cubic Al10Cr in #227 / r2SCAN meta-GGA / cell volume per atom 16 A^3/atom
YTaN2 in P63/mmc / r²SCAN+SOC / calculated E_gap 0.0 eV
monoclinic Li5O4Y in #10 / r2SCAN meta-GGA / Vzz(Y) -6.40 ×10²¹ V/m² / electric field gradient asymmetry η at the yttrium nucleus 0.39
orthorhombic AuLa in #62 / vdW-DF2 / cell volume per atom 31 A^3/atom
BaGeSe2 in Pmc21 / r²SCAN+rVV10 / shear elastic modulus 23.0 GPa / elastic modulus (E) 57.7 GPa / Poisson's ratio σ 0.25 / mass density 5.31 g/cm3 / bulk modulus 39.0 GPa / universal anisotropy index (5G_V/GR + KV/KR − 6) 0.43
monoclinic CGe3HfNbSi2 in #8 / r²SCAN+SOC / formation energy per atom 0.1 eV atom⁻¹
orthorhombic Ga2NiSm in #65 / r2SCAN meta-GGA / hyperbolic spectral bandwidth Δ(ħω) 0.00 eV / avg. Im ε_inter for λ from 800 to 2500 nm 25
monoclinic ordered Hg0.5Cd0.5O in #12 / r2SCAN meta-GGA / a-axis lattice thermal conductivity at 300 K (r2SCAN, phonon BTE) 8.13 W/(m K) / κph(300 K) parallel to b from the Peierls–Boltzmann equation at the r²SCAN level 8.64 W/(m K) / lattice thermal conductivity along the c axis at 300 K (BTE, r2SCAN) 15.10 W/(m K) / phonon MFP at 50% of cumulative κL at 300 K from the Boltzmann transport equation with r2SCAN 53.6 nm / κL (avg., isotopically pure, 300 K, r2SCAN-BTE) 11.05 W/(m K) / τ_4ph⁻¹/τ_tot⁻¹ for heat-carrying modes (r2SCAN-BTE, T = 300 K) 7.7 %